MgNi (P4/mmm)
functional: PBEsol
volume of the conventional unit cell (Z = 1): 27.28 Å³

LuSc3O6 (R-3)
functional: r2SCAN
volume of the conventional unit cell (hexagonal axes, Z = 3): 386.3 Å³

NbPbAs (P4/nmm)
functional: LAK
volume of the conventional unit cell (Z = 2): 134.9 Å³

Bi2SSeTe (R3m)
functional: PBE+D3(BJ)
volume of the conventional unit cell (hexagonal axes, Z = 3): 432.0 Å³

Ga6PNSb4 (C222)
functional: SG4
volume of the conventional unit cell (Z = 2): 560.7 Å³

Fe4TiSi3 (P4/mmm)
functional: HSE06
volume of the conventional unit cell: 84.14 Å³
number of atoms in the cell: 8
volume per atom: 10.52 Å³

ordered Ta0.5Nb0.5Au4 (Cmmm)
functional: PBEsol
volume of the conventional unit cell (20 atoms): 340.4 Å³

BaSe2 (C2/c)
functional: LDA
volume of the conventional unit cell: 371.2 Å³
number of formula units Z: 4
volume per atom: 30.93 Å³

Ag3LaGa2O6 (C2/m)
functional: HSE06
volume of the conventional unit cell: 336.8 Å³
number of formula units Z: 2
volume per atom: 14.04 Å³

Mg2MnF6 (P-31m)
functional: r2SCAN+U
volume of the conventional unit cell (9 atoms): 103.4 Å³

Ca3MoAs3 (R-3)
functional: r2SCAN
volume of the conventional unit cell (hexagonal axes): 1154 Å³
number of formula units Z: 6

Ga2Sb3N4As (Imm2)
functional: PBEsol
volume of the conventional unit cell: 335.6 Å³
number of formula units Z: 2

RbRh4As4 (I4/m)
functional: r2SCAN+rVV10
volume of the conventional unit cell: 375.7 Å³
number of atoms in the cell: 18

NiPdGeSi (Pmn2_1)
functional: SevenNet-0 (machine-learned potential)
remark: doubtful: it relaxed to a cell whose proportions differ from the given one's by over 8%
volume of the conventional unit cell (Z = 2): 114.2 Å³

RbH (Cmcm)
functional: r2SCAN
volume of the conventional unit cell: 198.2 Å³
number of formula units Z: 4
volume per atom: 24.77 Å³

TaFe4Cd (F-43m)
functional: PBEsol
volume of the conventional unit cell: 307.0 Å³
number of formula units Z: 4
volume per atom: 12.79 Å³

CrMoPt6 (P-6m2)
functional: MACE-MPA-0 (machine-learned potential)
volume of the conventional unit cell: 121.1 Å³
number of atoms in the cell: 8

rock-salt ZrC
functional: PBE
volume of the conventional unit cell: 103.8 Å³
number of formula units Z: 4

CuGaO2 (R3m)
functional: rev-vdW-DF2
volume of the conventional unit cell (hexagonal axes, Z = 3): 146.6 Å³
volume per atom: 12.22 Å³

PdIn2F6 (Fm-3m)
functional: LDA
volume of the conventional unit cell: 552.1 Å³
number of atoms in the cell: 36

Pb2AlNbO6 (P4/mmm)
functional: r2SCAN
volume of the conventional unit cell: 122.3 Å³
number of formula units Z: 1

ScCrFe2C (P4/mmm)
functional: PET-OMat-S (machine-learned potential)
volume of the conventional unit cell: 58.60 Å³
number of atoms in the cell: 5
volume per atom: 11.72 Å³

Cd3Zn2S5 (I-4m2)
functional: PET-OMAD-S (machine-learned potential)
volume of the conventional unit cell: 447.9 Å³
number of formula units Z: 2

Cs2LiRuC6N6 (Fm-3m)
functional: MACE-MPA-0 (machine-learned potential)
volume of the conventional unit cell: 1272 Å³
number of atoms in the cell: 64

SrGa2Te4 (Cccm)
functional: r2SCAN
volume of the conventional unit cell (28 atoms): 946.9 Å³

TaS2 (Pa-3)
functional: rVV10
volume of the conventional unit cell (Z = 4): 229.8 Å³

CoCuC2 (Amm2)
functional: MACE-MPA-0 (machine-learned potential)
volume of the conventional unit cell (8 atoms): 65.28 Å³
volume per atom: 8.160 Å³

LiBeP (P4/nmm)
functional: r2SCAN
volume of the conventional unit cell (6 atoms): 78.30 Å³

Ag2Au3Cl4Br (R3m)
functional: PBE
volume of the conventional unit cell (hexagonal axes): 842.0 Å³
number of atoms in the cell: 30

Na2MgGeO4 (I-4)
functional: PBEsol
volume of the conventional unit cell: 212.3 Å³
number of formula units Z: 2

CaFeIn3O4 (Cm)
functional: r2SCAN
volume of the conventional unit cell: 2025 Å³
number of formula units Z: 16

AlInN2 (P-4m2)
functional: N12
volume of the conventional unit cell (4 atoms): 50.00 Å³